Simulation summary

monoclinic hafnium titanium vanadium oxide (HfTi2VO8) [Cm], (001) in-plane biaxial strain of -3%; PBE+U; largest on-site spin moment 0.997 μB